Simulation summary

According to DFT (r2SCAN), BiPt5Se3 [Pc] has a cell volume V of 356.9 Å³ and a number of formula units Z of 2.
At the MACE-MPA-0+D3(BJ) (machine-learned potential) level, tetragonal Sr$_2$CaZr$_2$O$_7$ [I4mm, No. 107] shows a volume of the conventional unit cell (24 atoms) of 357.2 Å³ and a volume per atom of 14.88 Å³.